Computed values

compound	space group	functional	result
Sc2GaN3	P-3m1, no. 164	DFT-r2SCAN	cell volume V 64.20 Å³; number of atoms in the cell 6; volume per atom 10.70 Å³
RbFe2SbTe2	Cmcm, no. 63	DFT-PBE	cell volume V 741.1 Å³; number of formula units Z 4; volume per atom 30.88 Å³
Pb2SeTe	R-3m, no. 166	SevenNet-0 (machine-learned potential)	cell volume V (hexagonal axes, 12 atoms) 393.1 Å³; volume per atom 32.76 Å³
chalcopyrite CdGeP2	I-42d	DFT-r2SCAN	cell volume V (16 atoms) 359.5 Å³; volume per atom 22.47 Å³